DFT results

Crystal & Symmetry & Theory & Remark & Result \\
\hline
fluorite UO2 & - & r2SCAN+D4 & - & unit cell volume (12 atoms) 162.6 Å³ \\
TaRuO4 & Cmmm, orthorhombic & r²SCAN & - & unit cell volume 135.6 Å³; number of formula units Z 2 \\
cubic perovskite BaSiO3 & Pm-3m, cubic & GAM & - & unit cell volume 56.88 Å³; number of atoms in the cell 5; volume per atom 11.38 Å³ \\
La2CoSiGe & Cm & GGA-PBEsol & - & unit cell volume 437.3 Å³; number of formula units Z 4 \\
HgCa2Ge & Fm-3m, cubic & r²SCAN & - & volume of the unit cell 403.0 Å³; number of atoms in the cell 16 \\
SrPbSn2O6 & P4/mmm & GGA-PBE & - & unit cell volume (Z = 1) 139.8 Å³ \\
BaAsF & Cmcm & GGA-PBEsol & - & unit cell volume 277.8 Å³; number of atoms in the cell 12; volume per atom 23.15 Å³ \\
Nb3As4 & R-3m & r2SCAN+rVV10 & - & cell volume (hexagonal axes) 391.0 Å³; number of atoms in the cell 21 \\
Au4Fr4Se3S & Imm2, orthorhombic & PET-MAD-S 1.6 (machine-learned potential) & doubtful: it relaxed to a cell whose proportions differ from the given one's by over 8% & unit cell volume 915.8 Å³; number of formula units Z 2 \\
GaInN2 & P-6m2, hexagonal & PET-OMAD-S (machine-learned potential) & - & unit-cell volume 52.44 Å³; number of formula units Z 1 \\
CuAg4Si & P4/mmm, tetragonal & r2SCAN+SOC & - & cell volume (Z = 1) 107.8 Å³ \\
TcCsP & P4/nmm, tetragonal & r2SCAN+rVV10 & - & unit cell volume (Z = 2) 201.3 Å³; volume per atom 33.55 Å³ \\